vdW-DF2 run on tetragonal K3NaSn3Se8 (potassium sodium tin selenide) (space group No. 125) finished: cell volume (30 atoms) = 1009 Å³
PBEsol run on tetragonal Al4AgCu3Pt2Rh2Ti4 (space group No. 121) finished: cell volume = 454.6 Å³, number of formula units Z = 2
PET-OMat-S (machine-learned potential) run on trigonal CoPd3S2Te2 (space group No. 156) finished: cell volume = 146.7 Å³, number of formula units Z = 1
GFN1-xTB (tight binding) run on cubic ZnAg7 intermetallic (space group No. 225) finished: cell volume = 601.2 Å³, number of atoms in the cell = 32
PBEsol run on trigonal SiGe (space group No. 156) finished: cell volume = 128.7 Å³, number of formula units Z = 3
r2SCAN run on tetragonal Zr12PdZn3 intermetallic (space group No. 123) finished: cell volume = 327.2 Å³, number of atoms in the cell = 16
r2SCAN+U run on monoclinic LiFeNbO4 (lithium iron niobium oxide) (space group No. 8) finished: cell volume (Z = 2) = 156.2 Å³
r2SCAN run on RuTaO4 (space group P21212) finished: cell volume (12 atoms) = 132.5 Å³